Calculated properties

1. MnPd4Au2 in P1: r2SCAN Mn 3d PDOS at E_F (states/eV/Mn atom) 0.11, Pd 4d PDOS at E_F (states/eV/Pd atom) 0.43, Au 5d PDOS at E_F (states/eV/Au atom) 0.11
2. Nb15MoO41 in C2: r2SCAN Nb 4d PDOS at E_F (states/eV/Nb atom) 0.001, Mo 4d PDOS at E_F (states/eV/Mo atom) 0.002, O 2p PDOS at E_F (states/eV/O atom) 0.13
3. AcFeTh2N5 in I4/mcm: r2SCAN Fe 3d PDOS at E_F (states/eV/Fe atom) 0.53, Ac 6d PDOS at E_F (states/eV/Ac atom) 0.059, Ac 5f PDOS at E_F (states/eV/Ac atom) 0.040, Th 6d PDOS at E_F (states/eV/Th atom) 0.067, Th 5f PDOS at E_F (states/eV/Th atom) 0.069, N 2p PDOS at E_F (states/eV/N atom) 0.19
4. NbMn2Co3 in Cmmm: r2SCAN Nb 4d PDOS at E_F (states/eV/Nb atom) 0.55, Mn 3d PDOS at E_F (states/eV/Mn atom) 0.22, Co 3d PDOS at E_F (states/eV/Co atom) 0.19